DFT results

## P<sub>2</sub>S<sub>6</sub>Br<sub>2</sub> (C2)
r2SCAN+D4 results
volume of the conventional unit cell: 649.6 Å³
number of atoms in the cell: 20

## EuO (Fm-3m)
r2SCAN results
cell volume: 128.6 Å³
number of formula units Z: 4

## TiZr<sub>2</sub>HfSi<sub>4</sub> (Pm)
PET-OMat-S (machine-learned potential) results
unit-cell volume: 271.0 Å³
number of atoms in the cell: 16

## Mn<sub>2</sub>BaP<sub>2</sub> (I4/mmm)
PBEsol results
unit cell volume: 177.4 Å³
number of atoms in the cell: 10

## Hg<sub>2</sub>Li<sub>2</sub>Te<sub>3</sub> (Imm2)
r2SCAN+rVV10 results
conventional cell volume (14 atoms): 413.3 Å³

## ReMnGe2 (C2/m)
r2SCAN results
cell volume (Z = 4): 247.5 Å³
volume per atom: 15.47 Å³

## In<sub>7</sub>P<sub>5</sub>Sb<sub>2</sub> (R3m)
PBEsol results
unit cell volume (hexagonal axes, 42 atoms): 1170 Å³

## GaAgPtPd (I4/mmm)
SevenNet-l3i5 (machine-learned potential) results
unit cell volume (16 atoms): 254.9 Å³
volume per atom: 15.93 Å³

## Fe4(PO4)3 (Cc)
r2SCAN+U results
unit cell volume: 901.4 Å³
number of formula units Z: 4

## BiCdSrI (R-3m)
r2SCAN+rVV10 results
unit cell volume (hexagonal axes): 889.4 Å³
number of formula units Z: 6

## TlPb2Se2Cl (I4/mmm)
r2SCAN results
volume of the unit cell: 370.6 Å³
number of atoms in the cell: 12
volume per atom: 30.88 Å³

## Pt<sub>2</sub>Na<sub>3</sub>RbC<sub>4</sub> (Pm)
r2SCAN+rVV10 results
unit cell volume (10 atoms): 200.9 Å³

## Cs2NaInBr5Cl (I4mm)
LDA results
unit-cell volume (20 atoms): 626.6 Å³
volume per atom: 31.33 Å³

## scheelite-type RbIO<sub>4</sub>
r2SCAN+rVV10 results
cell volume V: 439.9 Å³
number of formula units Z: 4
volume per atom: 18.33 Å³

## PbBa<sub>4</sub>SeI<sub>2</sub> (P2/m)
PBEsol results
conventional cell volume: 330.8 Å³
number of atoms in the cell: 8
volume per atom: 41.35 Å³

## HfSeTe (P-3m1)
r2SCAN+rVV10 results
unit-cell volume (6 atoms): 167.1 Å³
volume per atom: 27.86 Å³

## Pb<sub>3</sub>SeTe<sub>2</sub> (Immm)
LAK results
unit cell volume: 425.2 Å³
number of formula units Z: 2
volume per atom: 35.44 Å³

## Sc<sub>4</sub>O<sub>4</sub>I<sub>3</sub>Br (Cm)
HSE06+D3(BJ) results
volume of the conventional unit cell (24 atoms): 497.8 Å³

## Hg<sub>2</sub>Ge (Fm-3m)
PET-MAD-S 1.6 (machine-learned potential) results
cell volume V (Z = 4): 298.2 Å³

## Cu<sub>6</sub>S<sub>4</sub>SeTe (P3m1)
PBEsol results
cell volume (12 atoms): 219.9 Å³
volume per atom: 18.32 Å³

## Al<sub>7</sub>Ag<sub>5</sub> (Amm2)
r2SCAN results
unit cell volume: 394.7 Å³
number of atoms in the cell: 24
volume per atom: 16.44 Å³

## BiSI (Pmmn)
r2SCAN results
unit cell volume (Z = 2): 226.9 Å³

## Ti<sub>2</sub>Zr<sub>8</sub>Sb<sub>7</sub> (Pnnm)
r2SCAN results
unit-cell volume (34 atoms): 738.1 Å³

## V<sub>3</sub>Te<sub>2</sub>Se<sub>2</sub> (C2/m)
r2SCAN results
unit cell volume: 309.7 Å³
number of formula units Z: 2